{"compound": "Al5PtRhCa", "space_group": "Imm2", "method": "DFT (r2SCAN)", "free-carrier plasma frequency [eV]": 4.69, "Fermi velocity vF (rms) [×10⁵ m/s]": 6.09, "electrical resistivity times electron MFP [×10⁻¹⁶ Ω m²]": 14.5, "lowest free-carrier plasma energy [eV]": 3.90, "ωp,max [eV]": 5.63, "ρλ product along the best axis [×10⁻¹⁶ Ω m²]": 10.4}
{"compound": "D03 AlCu3", "method": "DFT (r2SCAN)", "first moment of the normalized copper partial phonon density of states [cm^-1]": 155, "first moment of the normalized aluminum partial phonon density of states [cm^-1]": 273}
{"compound": "calcite-type GaBO3", "space_group": "R-3c", "method": "r2SCAN+rVV10", "ΔHf [eV atom⁻¹]": -2.40}
{"compound": "Dy2Na2B2TeO10", "space_group": "P21/c", "method": "DFT (r2SCAN)", "remark": "without LO-TO splitting", "highest phonon wavenumber at q = 0 (without LO–TO splitting) [cm^-1]": 1378}
{"compound": "Sr6TeSe2S3", "space_group": "C2/m", "method": "r2SCAN+rVV10", "remark": "without LO-TO splitting", "highest phonon wavenumber at q = 0 (without LO–TO splitting) [cm^-1]": 225}
{"compound": "TaAg3Se4", "space_group": "P-43m", "method": "r2SCAN+rVV10 and r2SCAN", "remark": "signs depend on the cell's orientation", "e14 component of the piezoelectric stress tensor [C/m²]": -0.06}
{"compound": "Fe2AuAl", "space_group": "P4mm", "method": "DFT (r2SCAN)", "perceptual lightness L*": 78, "a* value": -1, "b*": 3, "C* value in CIELAB color space": 3}
{"compound": "CdCa3Se4", "space_group": "Pm-3m", "method": "r2SCAN+rVV10", "shear modulus G [GPa]": 35, "tensile modulus [GPa]": 88}
{"compound": "EuIr2", "space_group": "Fd-3m", "system": "151Eu Mössbauer spectrum", "method": "DFT (r2SCAN)", "Eu IS vs. EuF3 [mm/s]": -3.7, "signed quadrupole coupling constant (QCC) of Eu [mm/s]": 0.00}
{"compound": "Cu3BiCs2S4", "space_group": "P213", "method": "r2SCANh", "calculated Eg (direct) [eV]": 2.97, "ρ [g cm⁻³]": 4.29, "energy above the lowest-energy combination of other phases [meV atom⁻¹]": 61}
{"compound": "CdAsP", "space_group": "Pna21", "method": "hybrid DFT (HSE06)", "tensile modulus [GPa]": 71.3, "shear modulus G [GPa]": 28, "bulk modulus B [GPa]": 55}
{"compound": "HfSiSe", "space_group": "P4/nmm", "system": "+1% biaxial strain in the (100) plane", "method": "DFT (r2SCAN)", "lowest Γ-point phonon frequency excluding acoustic modes (imaginary reported as negative) [cm^-1]": 90.48}
{"compound": "MoSnF6", "space_group": "P-1", "method": "r2SCAN+U", "largest sphere-integrated spin magnetisation [μB]": 1.10}
{"compound": "GaAsO4·H2O", "space_group": "C2/c", "method": "DFT (r2SCAN)", "mean Bader effective charge QB of Ga [e]": 2.07, "mean Bader effective charge QB of H [e]": 0.66, "mean Bader effective charge QB of As [e]": 2.88, "mean Bader effective charge QB of O [e]": -1.26}
{"compound": "ZnPt3Y2Si4", "space_group": "P-4m2", "method": "DFT (r2SCAN)", "ΔHf [eV atom⁻¹]": -1.04}
{"compound": "UCsSe2F", "space_group": "P21/m", "method": "r2SCAN+rVV10", "electric field gradient (EFG) Vzz at cesium nuclei [×10²¹ V/m²]": -2.52, "quadrupole asymmetry parameter for cesium": 0.12, "magnitude of CQ(Cs) [MHz]": 0.209, "position of the highest-frequency peak in the cesium NQR spectrum [MHz]": 0.045, "electric field gradient (EFG) Vzz at fluorine nuclei [×10²¹ V/m²]": 2.06, "quadrupole asymmetry parameter for fluorine": 0.10}
{"compound": "MgS", "space_group": "F-43m", "method": "r2SCAN, without spin-orbit coupling, over all directions", "electron effective mass [m_e]": 0.28}
{"compound": "rock-salt SrO", "space_group": "Fm-3m", "system": "+1.2% shear strain between [001] and [110]", "experiment": "unstrained SrO (Fm-3m): band gap 5.7 eV", "method": "N12", "calculated energy gap [eV]": 3.36}
{"compound": "SnCdAg2SeS3", "space_group": "Cm", "system": "missing tin atom, in the growth that favours it most", "method": "r2SCAN+rVV10 with HSE06 band edges", "formation energy with the Fermi level at midgap [eV]": 2.65}
{"compound": "Mo0.762W0.238S2", "space_group": "P63/mmc", "system": "chemically disordered alloy", "method": "hybrid DFT (HSE06)", "energy gap Eg from the VBM to the CB valley at k ≈ (0.17, 0.17, 0) [eV]": 1.51}
{"compound": "Sr4Ca11TiO16", "space_group": "I4/mmm", "system": "(001) surface", "method": "DFT (r2SCAN)", "surface energy per unit area [J m-2]": 0.59}
{"compound": "shandite-type Tl2Ni3S2", "system": "(01-12) surface plane, outermost layer NiTl2, subsurface S", "method": "DFT (r2SCAN)", "workfunction [eV]": 3.90}
{"compound": "PbSnMgTe3", "space_group": "C2/m", "system": "C2 order with 57% unlike pairs", "method": "rVV10", "remark": "doubtful: a label or description may not fit the structure that was computed", "calculated energy gap [eV]": 0.37}
{"compound": "In6PtBa2", "space_group": "P-3m1", "method": "DFT (r2SCAN)", "average imaginary part of the interband relative permittivity (800–2500 nm)": 46}
{"compound": "Ru2ErP2", "space_group": "I4/mmm", "method": "DFT (r2SCAN)", "shear modulus G [GPa]": 110, "tensile modulus [GPa]": 276, "lateral contraction ratio ν": 0.25, "ρ [g cm⁻³]": 9.37, "modulus of hydrostatic compression [GPa]": 183, "elastic anisotropy (universal index)": 0.22}
{"compound": "BeZnSe2", "space_group": "I-42d", "method": "DFT (r2SCAN)", "optical permittivity ε_opt": 5.99, "ionic dielectric constant ε_ion": 2.66, "n": 2.45, "birefringence": 0.031, "reflectance in the transparent region below the gap": 0.176, "electronic part of the polarisability (αel) [Å³ per formula unit]": 11.8}
{"compound": "dolomite CaMgC2O6", "space_group": "R-3", "system": "at 300 K", "method": "DFT (r2SCAN)", "ω at 50% κph accumulation (100 nm grains) [cm^-1]": 112, "ω at 90% κph accumulation (100 nm grains) [cm^-1]": 235}
{"compound": "double perovskite DyBa2SbO6", "system": "missing antimony atom, in the growth that favours it most", "method": "r2SCAN with HSE06 band edges", "formation energy at the VBM for charge state -4 [eV]": 15.80, "formation energy at the VBM for charge state -5 [eV]": 18.36}
{"compound": "NiCo4", "space_group": "Immm", "method": "DFT (PBEsol)", "mean atomic volume [Å^3/atom]": 10.4}
{"compound": "Fe4HfSi3", "space_group": "P4/mmm", "system": "-3% biaxial strain in the (001) plane", "method": "PBEsol+DMFT", "maximum long-time d-shell magnetic moment in the paramagnetic phase [μB]": 0.127, "largest instantaneous d-electron local moment [μB]": 1.586, "effective mass enhancement": 1.319}
{"compound": "Li2P2S6", "space_group": "C2/m", "system": "holes", "method": "r2SCAN with spin–orbit coupling", "thermopower S with 1e+18 carriers/cm³ at 600 K [μV K⁻¹]": 700, "thermopower S with 1e+19 carriers/cm³ at 600 K [μV K⁻¹]": 503, "thermopower S with 1e+20 carriers/cm³ at 600 K [μV K⁻¹]": 312, "thermopower S with 1e+21 carriers/cm³ at 600 K [μV K⁻¹]": 146}
{"compound": "Sr4B2O8", "space_group": "P-1", "method": "DFT (r2SCAN)", "E_hull [meV atom⁻¹]": 53, "cohesive energy per atom [eV atom⁻¹]": 5.85, "ρ [g cm⁻³]": 4.00}